DFT results

According to r²SCAN+U+rVV10, the (010) surface of NH4CoPO4·H2O [Pmn21] (ending in 2 H over N, 2 H and O) has a work of cleavage of 56.3 meV/Å^2 and an average surface stress (f$_{xx}$ + f$_{yy}$)/2 (positive in tension) of 0.2 N/m.

According to r2SCAN, LaTiNbO6 [C2] (remark: without LO-TO splitting) has a highest phonon wavenumber at q = 0 (without LO–TO splitting) of 753 cm-1.

According to Boltzmann equation in r²SCAN, ZnBeSb$_{4}$ [P4$_{1}$] (temperature: 300) has a lattice thermal conductivity (κ$_{xx}$ + κ$_{yy}$ + κ$_{zz}$)/3 at room temperature (r2SCAN, BTE) of 9.29 W/m·K, a smallest eigenvalue of the κ$_{L}$ tensor at room temperature (r2SCAN-BTE) of 8.14 W/m·K, a r2SCAN Boltzmann-transport lattice thermal conductivity anisotropy (highest/lowest direction) at room temperature of 1.21, a mean relative spectral width of the phonon modes at room temperature from Boltzmann transport theory at the r²SCAN level of 0.53 % and a wave-like tunneling fraction of the lattice thermal conductivity at room temperature from the Boltzmann transport equation with r2SCAN of 0.63 %.

According to HSE06, F-43m SiGe(110) on P-4m2 Ga2AsP(100) [zincblende (110)] (remark: not checked against measurements) has a valence band discontinuity ΔE$_{v}$ (positive if higher in SiGe) of 0.49 eV and a conduction band discontinuity ΔE$_{c}$ (positive if higher in SiGe) of -0.25 eV.

At the r2SCAN level, CuPd$_{3}$Fe$_{2}$ [P4/mmm] shows an unscreened Drude plasma frequency ħω_p of 6.34 eV, a lowest unscreened intraband plasma energy over electric-field directions of 6.06 eV, a plasmonic quality factor −ε$_{1}$/ε$_{2}$ at 633 nm of 0.28, a fraction of incident sunlight absorbed by an opaque specimen of 34 %, a daylight transmission at 10 nm thickness of 20 % and a hyperbolic bandwidth of 0.00 eV.

According to HSE06, Pu$_{3}$F$_{8}$ [Pm$\bar{3}$m] has a calculated band gap in one spin channel of 8.75 eV.

According to r²SCAN+rVV10, MgNa$_{3}$Cs$_{3}$I$_{8}$ [R$\bar{3}$m] has an average Bader volume of Cs of 40.1 Å³, an average Bader volume of Na of 10.5 Å³, an average Bader volume of Mg of 6.9 Å³ and an average Bader volume of I of 56.0 Å³.

According to r²SCAN+D3(BJ)-ATM, MgZn3S4 [Pm] has a lowest optical-branch frequency at the BZ center (negative for an imaginary mode) of 68.23 cm-1, an orientationally averaged electronic relative permittivity ε$_{r}$,∞ of 4.946 and a zero-frequency electronic refractive index (directional average) of 2.224.

At the HISS level, HgNa$_{2}$SiSe$_{4}$ [I$\bar{4}$2m] shows a calculated smallest valence-to-conduction band gap at the same k-point of 2.533 eV.

At the r²SCAN+rVV10 level, Ni$_{2}$Fe$_{2}$Mn [R$\bar{3}$m] shows a N(E) within ~0.2 eV of E$_{F}$ of 0.780 states/eV per atom, a spin polarization ratio near the Fermi energy of -63.24 % and a maximum site-projected spin moment of 3.662 Bohr magnetons.

At the r²SCAN+rVV10 level, CsCdPuTe3 [Cmcm] shows a Pu magnetic moment of 5.00 Bohr magnetons.

At the r²SCAN+U level, FeAsO4 [P6422] shows a total magnetic moment per atom of 0.00 Bohr magnetons per atom.

At the r²SCAN shifted to the HSE06 gap level, TaAmEu$_{2}$O$_{6}$ [P2$_{1}$/c] shows a calculated absorption edge offset above E$_{g}$ of 0.06 eV, an energy at which direct absorption first reaches 10 per micrometre of 1.21 eV, a coefficient of direct absorption for 589 nm light of 0.27 per μm and an ideal PCE at 0.5 μm absorber thickness (direct transitions only) of 28.7 %.

At the r²SCAN+rVV10 level, Ga2Se5 [I4/m] (at 600 K) shows a phonon frequency at which cumulative κ$_{lat}$ reaches 50% of the total of 41 cm-1 and a phonon frequency at which cumulative κ$_{lat}$ reaches 90% of the total of 104 cm-1.

According to r2SCAN, MoRbSbO$_{6}$ [Ima2] (temperature: 300) has a lattice thermal conductivity along the most conductive direction at room temperature (BTE, r2SCAN) of 2.31 W/m·K, an average lattice thermal conductivity κ$_{L}$ at room temperature without isotope scattering (Boltzmann transport equation, r2SCAN) of 1.96 W/m·K, a r2SCAN BTE 4ph share of heat-carrying phonon scattering at room temperature of 12.0 %, a Λ$_{50}$ at room temperature (phonon BTE, r2SCAN) of 3.2 nm, a lattice thermal conductivity κ$_{a}$ at room temperature from r2SCAN BTE calculations of 2.31 W/m·K and a b-axis lattice thermal conductivity at room temperature from the Boltzmann transport equation with r2SCAN of 1.83 W/m·K.

According to r2SCAN, In$_{2}$PdZr [Cmcm] has a heat of formation of -0.48 eV per atom.

At the r²SCAN with HSE06 band edges level, a missing sulfur atom in Y$_{4}$Si$_{2}$O$_{7}$S$_{3}$ [I4$_{1}$/amd] (position 4a, x/a = 0, y/b = 0.75, z/c = 0.12) (remark: further charges may be stable) shows a ZPL energy for hole capture by the +1 charge state of 2.80 eV, a reorganization energy for hole capture by the q = +1 defect of 0.88 eV, an average phonon energy ⟨ħω⟩ for hole trapping at a defect of charge +1 of 46 meV, a Huang–Rhys factor (lower bound) for hole capture in the +1 charge state of 19.0, a classical NMP hole-capture barrier (initial charge state +1) of 1.04 eV and a peak emission energy E$_{em}$ for hole capture at charge +1 (if radiative) of 1.91 eV.

At the r2SCAN level, Mo2N [I41/amd] shows a spectral position of the reflectivity minimum of 650 nm and a reflectivity at the bottom of the spectral dip of 53 %.

At the r²SCAN+rVV10 level, germanium-arsenic-selenium glass (27 at.% Ge, 22 at.% As and 51 at.% Se) (remark: a learned potential made the glass) shows a ⟨Z*⟩ of As of 0.58 e, a ⟨Z*⟩ of Ge of 2.20 e and a ⟨Z*⟩ of Se of -1.41 e.

At the r2SCAN level, LiTlOs2O8 [C2/m] shows a Curie temp. of 9.3 K, a magnetic transition temperature from mean-field theory (MFT) of 12 K, a Weiss constant θ of 12 K and an energy width of the spin-wave spectrum of 13 meV.

At the r2SCAN level, PtRh$_{2}$V [P4/mmm] shows a bulk modulus K of 266 GPa.

At the r2SCAN level, GaZnIrSr [R3m] shows a colour parameter L* of 78, an a* of 1, a yellowness (b*) of 2 and a C* value in CIELAB color space of 2.

According to r2SCAN, Zn$_{5}$Zr$_{4}$Ca [P4/mmm] has a partial DOS of Ca 3d states at E$_{F}$ per eV and Ca atom of 0.33, a partial DOS of Zr 4d states at E$_{F}$ per eV and Zr atom of 0.39 and a partial DOS of Zn 3d states at E$_{F}$ per eV and Zn atom of 0.006.

According to r²SCAN+rVV10, Cu$_{2}$Bi$_{5}$K$_{3}$S$_{10}$ [Pnnm] has a second-order elastic constant C$_{11}$ of 58.7 GPa, a second-order elastic constant C$_{12}$ of 21.6 GPa, a second-order elastic constant C$_{13}$ of 29.2 GPa, a second-order elastic constant C$_{22}$ of 67.6 GPa, a second-order elastic constant C$_{23}$ of 19.3 GPa and a second-order elastic constant C$_{33}$ of 93.2 GPa.

According to r2SCAN, La4ScIn3 [I4/mmm] has a per-atom electron population of the occupied La(5d) states of 2.3, a centroid of the occupied La 5d PDOS (E$_{F}$ = 0) of -1.40 eV, a per-atom electron population of the occupied La(4f) states of 0.1, a centroid of the occupied La 4f PDOS (E$_{F}$ = 0) of -0.80 eV, a per-atom electron population of the occupied Sc(3d) states of 1.6 and a centroid of the occupied Sc 3d PDOS (E$_{F}$ = 0) of -0.65 eV.

According to r2SCAN, TiHfSb [P4/nmm] has an absorptive part of the interband relative permittivity at 0.5 eV of 40, an absorptive part of the interband relative permittivity at 0.75 eV of 31, an absorptive part of the interband relative permittivity at 1 eV of 28, an absorptive part of the interband relative permittivity at 1.25 eV of 23, an absorptive part of the interband relative permittivity at 1.5 eV of 24 and an absorptive part of the interband relative permittivity at 2 eV of 20.

According to r²SCAN+rVV10, Cmce Ga(111) on Cmcm CaAg(010) has an interface separation energy of 1.92 J m⁻², a shortest interatomic distance across the interface of 2.60 Å and a work function difference (Ga minus CaAg) of 1.67 eV.

At the r²SCAN+rVV10 level, InCdLiBr$_{4}$ [P2$_{1}$/m] shows a volume per atom of 28.9 Å³/atom.

According to r²SCAN with hybrid band edges, the SiZnO$_{3}$/GaN insulator-semiconductor interface (remark: a learned potential made the glass; this method failed a lab check: barrier for electrons) has a conduction band discontinuity ΔE$_{c}$ (positive if higher in SiZnO$_{3}$) of 1.745 eV.

According to r²SCAN+rVV10, KLiZn2Cl6 [C2/c] has a calculated electronic band gap of 4.80 eV.

At the HSE06 + spin-orbit coupling level, the InP/InAsP (P fraction 0.5) interface on a (001) InP substrate shows a conduction band discontinuity ΔE$_{c}$ (positive if higher in InAs$_{0.5}$P$_{0.5}$) of -0.232 eV, a valence band discontinuity ΔE$_{v}$ (positive if higher in InP) of -0.318 eV, a calculated bandgap of InP of 1.384 eV and a calculated bandgap of InAs$_{0.5}$P$_{0.5}$ of 0.834 eV.

At the r2SCAN level, Cu$_{3}$Ag$_{2}$F$_{8}$ [C2/m] shows an electron effective mass along [010] of 6.7 m₀ and an electron effective mass at 19° from [101] of 12 m₀.